Within r²SCAN, Ba$_{2}$Ir$_{2}$Ga$_{5}$ (space group P4/mmm) is found to have a N(E$_{F}$) of 0.55 per eV per atom.

Within r²SCAN, Ti$_{3}$BBi (space group P6$_{3}$/mmc) is found to have a N(E$_{F}$) of 0.41 per eV per atom.